Calculations on MgZn4O5 (I4/mmm) with rigid-ion Morse (force field) yield a volume of the conventional unit cell of 183.0 Å³, a number of atoms in the cell of 20 and a volume per atom of 9.148 Å³.

With r²SCAN, we obtain for CuNb13O33 (C2/m, monoclinic) a cell volume V (Z = 2) of 1336 Å³ and a volume per atom of 14.21 Å³.

With PBE+U, we obtain for Ba2Mn2CuO5 (Cmmm, orthorhombic) a unit cell volume (20 atoms) of 333.0 Å³.

With PW91, we obtain for Mg5Pb (R32) a conventional cell volume (hexagonal axes) of 434.1 Å³ and a number of atoms in the cell of 18.

With r²SCAN, we obtain for LiSc8(NH)(NH2)3F20 (P1, triclinic) a conventional cell volume of 481.2 Å³ and a number of atoms in the cell of 40.

Calculations on Bi3NbO7 (C2221, orthorhombic) with HSE yield a unit cell volume (44 atoms) of 651.2 Å³ and a volume per atom of 14.80 Å³.

Calculations on Pb3Cd2S5 (I4/mmm, tetragonal) with GGA-PBEsol yield a volume of the conventional unit cell (Z = 2) of 469.6 Å³ and a volume per atom of 23.48 Å³.

Calculations on Ti3N (R-3c, rhombohedral) with r²SCAN yield a unit cell volume (hexagonal axes, 24 atoms) of 330.2 Å³.

Calculations on GaY2BSb4 (Pm, monoclinic) with GGA-PBEsol yield a conventional cell volume (8 atoms) of 209.5 Å³ and a volume per atom of 26.19 Å³.

With HSE03, we obtain for CaNi2LiZn2 (P-3m1, trigonal) a unit cell volume (Z = 1) of 100.5 Å³.

With GGA-PBE, we obtain for ordered PbTe0.25S0.75 (Pm-3m, cubic) a conventional cell volume (8 atoms) of 235.9 Å³.

Calculations on Ba2HgTeO6 (Fm-3m, cubic) with PET-OMat-S (machine-learned potential) yield a volume of the conventional unit cell (40 atoms) of 630.9 Å³ and a volume per atom of 15.77 Å³.

Calculations on Ba2Ni4Sn3Bi (P-4m2, tetragonal) with HSE yield a unit-cell volume of 225.2 Å³ and a number of atoms in the cell of 10.

Calculations on Hf3ZrV4Ge4 (I4mm, tetragonal) with r²SCAN yield a volume of the conventional unit cell of 396.2 Å³ and a number of formula units Z of 2.

Calculations on YFeGe2O7 (C2/m, monoclinic) with r²SCAN+U yield a unit cell volume of 545.2 Å³ and a number of atoms in the cell of 44.

Calculations on BaZn3O4 (Cmmm, orthorhombic) with N12 yield a volume of the unit cell (16 atoms) of 246.9 Å³ and a volume per atom of 15.43 Å³.

Calculations on CuCo4NiGa2 (R-3m, rhombohedral) with SevenNet-l3i5 (machine-learned potential) yield a unit cell volume (hexagonal axes) of 277.8 Å³ and a number of atoms in the cell of 24.

Calculations on Rb2Li4PSb (Pmm2, orthorhombic) with GGA-PBEsol yield a unit cell volume of 206.1 Å³ and a number of formula units Z of 1.

Calculations on Ca4PdSn8 (Pmm2, orthorhombic) with r²SCAN yield a unit-cell volume of 349.6 Å³ and a number of formula units Z of 1.

Calculations on Hf3ZrSe8 (Immm, orthorhombic) with GGA-PBE yield a unit cell volume of 635.5 Å³ and a number of formula units Z of 2.

With r²SCAN, we obtain for NaRhTe2 (R-3m, rhombohedral) a volume of the unit cell (hexagonal axes, Z = 3) of 303.8 Å³.

With GGA-PBEsol, we obtain for MgCo6Si4Ge2 (P3m1, trigonal) a unit cell volume of 154.9 Å³ and a number of atoms in the cell of 13.

With GGA-PBEsol, we obtain for GeSi5 (Pmn21) a conventional cell volume of 245.3 Å³ and a number of atoms in the cell of 12.

Calculations on ordered CsBa0.5Sr0.5TeF (P4mm, tetragonal) with HSE yield a cell volume V (8 atoms) of 266.3 Å³.